DFT results

r2SCAN run on HfTi2N (hafnium titanium nitride) in Cmmm, No. 65, (110) facet, Hf termination above Ti and, on the other side, Ti termination above N finished: mean surface energy = 2.54 J/m², mean tensile surface stress averaged over directions = 1.5 N/m
r2SCAN run on ordered Ge0.125Si0.875(110) slab in P-43m, No. 215, 4 Si termination above GeSi3 and, on the other side, GeSi3 termination above 4 Si finished: mean surface energy = 1.67 J/m², mean tensile surface stress averaged over directions = 0.1 N/m
r2SCAN run on Y2MnCoSi2C in Cm, (100) surface, ending in half a plane of Y over C, Y and Si and, on the other side, ending in half a plane of Y over Si finished: mean surface energy = 1.97 J/m², mean tensile surface stress averaged over directions = 0.9 N/m
r2SCAN run on YMgAg intermetallic in P-62m, No. 189, (10-10) facet, Ag termination above Y and, on the other side, Mg termination above YMgAg finished: mean surface energy = 1.12 J/m², mean tensile surface stress averaged over directions = 0.5 N/m
r2SCAN run on HfB12 in Fm-3m, (110) surface, ending in HfB2 over 5 B and, on the other side, ending in 5 B over 5 B finished: mean surface energy = 2.80 J/m², mean tensile surface stress averaged over directions = 1.6 N/m
r2SCAN run on CeNi4Si in Cmmm, (110) surface, ending in CeNi over Ni and, on the other side, ending in Ni over NiSi finished: mean surface energy = 1.88 J/m², mean tensile surface stress averaged over directions = 2.1 N/m
r2SCAN run on Y2Mg17 in R-3m, (0001) surface, ending in Y2Mg6 over Mg and, on the other side, ending in Mg over 3 Mg finished: mean surface energy = 0.78 J/m², mean tensile surface stress averaged over directions = 0.6 N/m
r2SCAN run on Sr3Ir4Sn4 intermetallic in I-43m, No. 217, (211) facet, Sr (out of SrIrSn) termination above Sn and, on the other side, IrSn (out of SrIrSn) termination above 2 Ir finished: mean surface energy = 1.10 J/m², mean tensile surface stress averaged over directions = 1.3 N/m
r2SCAN run on ZrPd2Pt5 in I4/mmm, (101) surface, ending in Pt over Pt and Pt and, on the other side, ending in Pd over Pt and Zr finished: mean surface energy = 2.13 J/m², mean tensile surface stress averaged over directions = 2.8 N/m
r2SCAN run on EuAuIn2 intermetallic in Cmcm, No. 63, (001) facet, a half-occupied layer of In termination above In and, on the other side, a half-occupied layer of In termination above EuAu finished: mean surface energy = 0.91 J/m², mean tensile surface stress averaged over directions = 1.1 N/m
r2SCAN run on Cr3PdN in P-4m2, (101) surface, ending in 2 Cr over CrPdN and, on the other side, ending in CrPdN over 2 Cr finished: mean surface energy = 2.16 J/m², mean tensile surface stress averaged over directions = 1.8 N/m
r2SCAN run on Pd2PbBi intermetallic in Cm, No. 8, (110) facet, Bi termination above Pd and, on the other side, Pd termination above Pb finished: mean surface energy = 0.61 J/m², mean tensile surface stress averaged over directions = 1.5 N/m